Calculated properties

brownmillerite Sr2In2O5 (Ima2) was studied in GGA-PBE, where its cell volume V equals 581.3 Å³ and its number of atoms in the cell equals 36.